Simulation summary

a-Al34.4Zr4.7O60.9 by r2SCAN meta-GGA (remark: a learned potential made the glass) → zero-frequency dielectric constant 10.267
Ba6Bi3IBr2 (C2/m) by HSE06 hybrid DFT → theoretical min. direct gap 1.571 eV, hole eff. mass (directional harmonic avg.) 0.549 m0
C₁₄H₉Cu₂N₅S₂ (P-1, triclinic) by r2SCAN+rVV10 → effective mass of holes in a direction inclined at 4° to [101] 1.8 m0, effective mass of holes in the [10−1] direction 2.1 m0
Y7SbP5 (Cmcm) by r2SCAN+rVV10 → band center ε_3p − E_F of occupied P states -3.00 eV
Al₂WTi₃ (P4/mmm, tetragonal) by TPSS → cell volume per atom 15.9 Å³/atom
Ag₂VO₈P₂ (P2₁/c, monoclinic) by r2SCAN+U → mean atomic spin moment of vanadium including its induced spin density 1 μB
Co3Ga2 (P4/mmm) by r2SCAN+rVV10 → G-modulus 75 GPa, Young modulus 200 GPa
Pt₂Te₂Se (R-3m, rhombohedral) by r2SCAN+rVV10 → reflectivity (450 nm) 53 %, reflectivity (550 nm) 61 %, reflectivity (633 nm) 65 %, reflectivity (650 nm) 65 %